[vdW-DF-cx] Pb3SnS4 in R-3m: unit-cell volume (hexagonal axes, Z = 3) = 608.8 Å³